According to SevenNet-l3i5 (machine-learned potential), Al<sub>2</sub>CaSi<sub>2</sub> in P-3m1 has a cell volume (Z = 1) of 106.1 Å³ and a volume per atom of 21.22 Å³.
At the r2SCAN+rVV10 level, rock-salt ThC in Fm-3m shows a cell volume V (Z = 4) of 153.0 Å³ and a volume per atom of 19.12 Å³.